Calculated properties

| Compound | Symmetry | System | Method | Sommerfeld coefficient [mJ/(mol K²)] | lab value |
|---|---|---|---|---|---|
| MoNbTiSi$_5$ | P4/mmm | - | PBEsol+DMFT | 15.912 | - |
| Sc2TiIn | P4/mmm | on the lattice of Sc2ZrIn | PBEsol+DMFT | 14.232 | - |
| ordered Sc$_3$Zr$_{0.5}$Ti$_{0.5}$ | Pmm2 | - | PBEsol+DMFT | 22.264 | - |
| (110) AlMn$_2$Mo surface | P4/mmm | 4.2 Å thick film | PBEsol+DMFT | 54.20 | - |
| NbTaY$_2$Si$_2$ | P-4m2 | - | PBEsol+DMFT | 23.802 | - |
| (111) Co$_6$Ti$_2$B surface | Fm-3m | 4.2 Å thick film | PBEsol+DMFT | 125.46 | - |
| A15 V$_3$Ge | - | uniaxial strain ε = +0.5% along [110] | PBEsol+DMFT | 23.684 | unstrained V3Ge (Pm-3n): Sommerfeld coefficient = 30 mJ/(mol K²) |
| CoIr$_2$ | I4/mmm | - | PBEsol+DMFT | 18.372 | - |
| CoRhCaP$_2$ | I-4m2 | under biaxial strain of +0.75% in the (100) plane | PBEsol+DMFT | 9.895 | - |
| BiNi$_4$In$_4$Sb$_3$ | P-43m | - | PBEsol+DMFT | 10.92 | - |
| ordered Zr$_{0.5}$Ti$_{0.5}$Pd | P4/mmm | under biaxial strain of -1.5% in the (001) plane | PBEsol+DMFT | 4.984 | - |
| CuNiS$_4$ | C2/c | - | PBEsol+DMFT | 13.512 | - |